Simulation summary

compound	symmetry	functional	result
Ba$_{2}$AgAsO$_{6}$	I4/m, No. 87	N12	volume of the unit cell (20 atoms) 269.8 Å³
BaLaMnF$_{7}$	Pna2$_{1}$, No. 33	r²SCAN+U	volume of the unit cell 584.8 Å³; number of formula units Z 4